Simulation summary

Gd6NiSb2 in P-62m
functional: PBE
density: 8.26 g cm⁻³
formation energy with respect to competing phases: 5 meV per atom
crystal binding energy relative to isolated atoms: 4.25 eV/atom
DOS(EF): 0.95 per eV per atom

cubic barium metastannate
functional: PBE
density: 6.93 g cm⁻³
formation energy with respect to competing phases: -7 meV per atom
crystal binding energy relative to isolated atoms: 5.05 eV/atom
experiment: density = 7.24 g/cm³ (cubic, 298 K)

Tl2SrO2F4 in Ccce
functional: r2SCAN
density: 7.54 g cm⁻³
formation energy with respect to competing phases: 20 meV per atom
crystal binding energy relative to isolated atoms: 4.00 eV/atom

SrAgSb in P6_3/mmc
functional: r²SCAN+rVV10
density: 6.27 g cm⁻³
formation energy with respect to competing phases: -96 meV per atom
crystal binding energy relative to isolated atoms: 3.51 eV/atom

CuFeSiO4 in I-4
functional: r²SCAN+U
density: 4.08 g cm⁻³
formation energy with respect to competing phases: 137 meV per atom

Ba2NiWO6 (barium nickel tungstate) in R-3m
functional: r2SCAN
density: 7.43 g cm⁻³
formation energy with respect to competing phases: 36 meV per atom
crystal binding energy relative to isolated atoms: 5.96 eV/atom

CaGd2H6 in I4/mmm
functional: r2SCAN
density: 5.31 g cm⁻³
formation energy with respect to competing phases: 17 meV per atom
crystal binding energy relative to isolated atoms: 3.38 eV/atom
DOS(EF): 0.21 per eV per atom

Y3Ru2Ge3 in Cmcm
functional: r²SCAN+rVV10
density: 7.17 g cm⁻³
formation energy with respect to competing phases: 4 meV per atom
crystal binding energy relative to isolated atoms: 5.68 eV/atom
DOS(EF): 0.38 per eV per atom